Computed values

Sr2Ge (space group Pnma, No. 62) | DFT-r2SCAN (remark: no self-trapped carrier was found) | hole self-trapping energy 0.00 eV
Li3LaBi2 (space group P-3m1, No. 164) | DFT-r2SCAN (remark: no self-trapped carrier was found) | hole self-trapping energy 0.00 eV